{"compound": "Hf₂TiO₆", "space_group": "P2₁/c", "method": "the Bethe-Salpeter equation (on r2SCAN's bands)", "binding energy of the lowest singlet exciton by the Bethe-Salpeter equation [eV]": 0.842, "height of the first bright exciton above the lowest singlet [meV]": 30, "separation of the lowest singlet from the first that isn't dark [meV]": 30, "total oscillator strength of the first bright exciton [per nm³]": 0.12, "best-polarised oscillator strength of the first bright exciton [per nm³]": 0.3, "height of the lowest singlet exciton above the lowest triplet [meV]": 48.2}